Computed values

Compound & Symmetry & Method & Result \\
\hline
Y3NbN4 & Cmmm & r2SCAN & ρλ along the worst axis 18.8 ×10⁻¹⁶ Ω m² \\
Sn2NiY8 & C2/m, No. 12 & r2SCAN & ρλ along the worst axis 53.3 ×10⁻¹⁶ Ω m² \\
In2ZnMgLa & I-4m2, No. 119 & r2SCAN & ρλ along the worst axis 35.1 ×10⁻¹⁶ Ω m² \\
Ca3Cu4Zn4 & Immm & r2SCAN & ρλ along the worst axis 13.5 ×10⁻¹⁶ Ω m² \\
PdNiB & P21/m, No. 11 & r2SCAN & ρλ along the worst axis 14.2 ×10⁻¹⁶ Ω m² \\
MnTeS & P3m1, No. 156 & r²SCAN+rVV10 & ρλ along the worst axis 29.2 ×10⁻¹⁶ Ω m²; transport spin polarization 63 % \\
NiZr3O & Cmcm, No. 63 & r2SCAN & ρλ along the worst axis 20.4 ×10⁻¹⁶ Ω m² \\
V2BaAs2 & I4/mmm, No. 139 & r2SCAN & ρλ along the worst axis 63.6 ×10⁻¹⁶ Ω m² \\